Simulation summary

Task: estimate the r²SCAN result for LaRu₂GeC in Cmcm.
Answer: hull distance 0.0 meV/atom, cohesive energy (E_coh) 6.12 eV/atom, DOS at the Fermi level 0.52 per eV per atom, bare Sommerfeld coefficient 6.05 mJ/(mol K²) and D_calc 8.50 g/cc

Task: estimate the PBEsol+DMFT result for L12 TaRh₃.
Answer: electronic specific heat coefficient 5.368 mJ/(mol K²)